DFT-r2SCAN run on CuGeIrS₄ (Imma, orthorhombic) finished: valence-band separation E_v1 − E_v2 = 0.13 eV
r2SCAN+U shifted to the HSE06 gap run on KNa2LiFe2Ti2Si8O24 (Cc) finished: index of refraction at 3° to the a-axis for a wavelength of 589 nm = 1.73, refractive index n for 589 nm light polarised almost normal to the a–b plane = 1.79, refractive index along the b axis at 589 nm = 1.80
DFT (LDA) run on Cl₆Mg₂Pb (P-31m, trigonal), +3% (0001) biaxial strain (remark: doubtful) finished: electron band mass = 0.75 m0
r2SCAN+rVV10 shifted to the HSE06 gap run on Cl₄NaRbSr (P2₁/m, monoclinic) finished: zero-frequency electronic refractive index = 1.59, ion-clamped dielectric constant = 2.52, real refractive index (589 nm) = 1.61, Δn (long-wavelength limit) = 0.018, birefringence at a wavelength of 589 nm = 0.018, Abbe coefficient = 47
DFT-r2SCAN run on Li₂NaO₁₂Si₄V (P2₁, monoclinic) finished: ΔE_f = -2.80 eV atom⁻¹
r2SCAN+rVV10 run on Si-Al-Zr-B-O-N glass (cation ratio Si:Al:Zr:B = 57:24:10:9, N/(N+O) = 0.16) (remark: a learned potential made the glass) finished: average Al Born effective charge Z* = 2.74 e, average B Born effective charge Z* = 1.96 e, average N Born effective charge Z* = -2.11 e, average O Born effective charge Z* = -1.79 e, average Si Born effective charge Z* = 3.28 e, average Zr Born effective charge Z* = 4.17 e
DFT-r2SCAN run on Al₂LaPdRh (P4/nmm, tetragonal) finished: spectral width of the hyperbolic regime = 0.00 eV, average imaginary part of the interband relative permittivity (800–2500 nm) = 43
r2SCAN with spin–orbit coupling run on NPSr₃ (Pm-3m, cubic), p-type transport (remark: The undoped crystal's own electrons and holes change the coefficient by 10 μV/K or more up to 10¹⁸ per cm³ at 900 K, and the second set's often at heavier doping and lower temperature too. Those values hang on the gap, and on giving electrons and holes the same relaxation time. r2SCAN usually makes a gap too narrow. HSE06 gives these bands a gap of 1.29 eV) finished: maximum PF/τ at 600 K with a Seebeck coefficient of at least 100 μV/K in magnitude = 25 ×10¹⁰ W/(m K² s)
DFT-r2SCAN run on Cd₄MnPd₅ (P2/m, monoclinic), (001) slab (remark: on the second side of (001), S next to Cd and Pd, H to Pd) finished: final-state energy for H₂S dissociation onto adjacent sites (r2SCAN) = -0.83 eV
DFT-r2SCAN run on GaScTiZn (F-43m, cubic) finished: plasma frequency = 2.18 eV, Fermi-surface rms average of v_F = 2.76 ×10⁵ m/s, electrical resistivity times electron MFP = 30.9 ×10⁻¹⁶ Ω m²
r2SCAN+rVV10 run on Ce4RuAt5 (C2/m) finished: astatine 6p occupation number per atom = 5.2, occupied At 6p band center relative to the valence band maximum = -3.97 eV
r2SCAN with spin–orbit coupling run on CrFe4Pd (F-43m) finished: μ₀M_spin = 1.08 T
DFT-PBEsol run on NiPtSi₄ (R-3m, rhombohedral) finished: out-of-plane (c-axis) ρλ product = 16.34 10⁻¹⁶ Ω m²
r2SCAN+rVV10 run on BrCeGa (P-3m1, trigonal) finished: valence-band separation E_v1 − E_v2 within the VBM spin channel = 0.11 eV
DFT-r2SCAN run on Ce5N4F (C2/m) finished: magnetic moment per atom = 0.00 μ_B/atom
r2SCAN+rVV10 run on HSbSr₂ (P4/mmm, tetragonal) finished: shear modulus = 26 GPa, Young's modulus = 63 GPa
EAM (force field) run on ordered Zr₀.₂Ti₀.₈Fe (P4/mmm, tetragonal) (remark: without LO-TO splitting) finished: highest phonon wavenumber at q = 0 (without LO–TO splitting) = 265 cm⁻¹
r2SCAN+rVV10 run on Sr2ScGaTe5 (Cmc21), (010) surface, ending in half a plane of Te over Te finished: surface energy σ = 0.46 J/m2
DFT-PBEsol run on MgSc2HfN4 (P2/m), +3% uniaxial strain along [100] finished: calculated electronic band gap = 0.00 eV
DFT-r2SCAN run on Cr₂HoSi₂ (I4/mmm, tetragonal) finished: holmium 5d occupation number per atom = 2.3, centre of gravity of the occupied Ho 5d states with respect to the Fermi energy = -2.51 eV, chromium 3d occupation number per atom = 5.0, centre of gravity of the occupied Cr 3d states with respect to the Fermi energy = -2.00 eV, silicon 3p occupation number per atom = 3.1, centre of gravity of the occupied Si 3p states with respect to the Fermi energy = -3.09 eV
DFT-r2SCAN run on Al₂Au₄MgY (R-3m, rhombohedral) finished: yttrium 4d occupation number per atom = 2.2, centre of gravity of the occupied Y 4d states with respect to the Fermi energy = -2.60 eV, gold 5d occupation number per atom = 9.7, centre of gravity of the occupied Au 5d states with respect to the Fermi energy = -5.36 eV, aluminum 3p occupation number per atom = 2.7, centre of gravity of the occupied Al 3p states with respect to the Fermi energy = -3.75 eV
DFT-r2SCAN run on As₂FeRuSr (I-4m2, tetragonal) finished: shear modulus = 30.3 GPa, Young's modulus = 80.6 GPa, Poisson ratio (ν) = 0.33, crystallographic density D_x = 6.63 g/cc, incompressibility K = 77.6 GPa, universal anisotropy = 0.70
r2SCAN+rVV10 run on orthorhombic silicon diarsenide (Pbam, orthorhombic) finished: bulk-to-shear modulus ratio = 1.49, compressional wave velocity = 3.43 km/s, transverse elastic wave velocity v_t = 2.04 km/s, v_m = 2.26 km/s, Debye temperature T_D = 236 K, minimum lattice thermal conductivity κ_min = 0.51 W/(m·K)
r2SCAN with spin–orbit coupling run on ordered Ga₀.₅Al₀.₅Te (P-6m2, hexagonal), p-type transport (remark: The undoped crystal's own electrons and holes change the coefficient by 10 μV/K or more up to 10¹⁸ per cm³ at 900 K, and the second set's often at heavier doping and lower temperature too. Those values hang on the gap, and on giving electrons and holes the same relaxation time. r2SCAN usually makes a gap too narrow. HSE06 gives these bands a gap of 1.10 eV) finished: highest power factor normalised by the relaxation time at 300 K = 3.6 ×10¹⁰ W/(m K² s), highest power factor normalised by the relaxation time at 600 K = 9.1 ×10¹⁰ W/(m K² s)
DFT-r2SCAN run on AlPPd₅ (P4/mmm, tetragonal), (113) slab finished: surface energy σ = 1.61 J/m2
DFT-r2SCAN run on Al₂Cu₂S₃Se (C2, monoclinic) finished: single-crystal elastic constant C44 = 48.4 GPa, single-crystal elastic constant C55 = 32.3 GPa, single-crystal elastic constant C66 = 50.4 GPa, single-crystal elastic constant C15 = -12.3 GPa, single-crystal elastic constant C25 = 1.3 GPa, single-crystal elastic constant C35 = 14.8 GPa
r2SCAN+rVV10 run on BaGdCl5 (C2/c) finished: barium 5p occupation number per atom = 6.0, occupied Ba 5p band center relative to the valence band maximum = -11.05 eV, gadolinium 5d occupation number per atom = 1.6, gadolinium 4f occupation number per atom = 7.1, occupied Gd 4f band center relative to the valence band maximum = -3.75 eV, chlorine 3p occupation number per atom = 5.6
DFT-HSE06 run on Lu₀.₁₂₅Y₀.₈₇₅VO₃ (Pnma, orthorhombic), disordered solid solution finished: calculated electronic band gap = 2.41 eV
DFT-HSE06 run on Ru₁₁Si₅ (Pm-3m, cubic) finished: calculated electronic band gap = 0.00 eV
PET-MAD-S 1.6 (machine-learned potential) run on CsF₆RbW (P3m1, trigonal) finished: lowest zone-center optical phonon frequency (negative if imaginary) = 51.11 cm⁻¹
DFT-r2SCAN run on NiPdTe₂ (P-1, triclinic) finished: unscreened free-electron (Drude) plasma energy = 3.65 eV, smallest principal Drude plasma energy ħω_p = 2.80 eV, lowest bulk plasmon energy = 17.10 eV, localised surface plasmon Q factor (−ε_1/ε_2) for 633 nm light = 0.50, solar absorptivity of the opaque material = 42 %, daylight transmission at 10 nm thickness = 38 %
HSE06+D3(BJ) run on HfSn₂Te₆ (R-3, rhombohedral), under an applied pressure of 2 GPa finished: atomic volume = 28.4 Å3/atom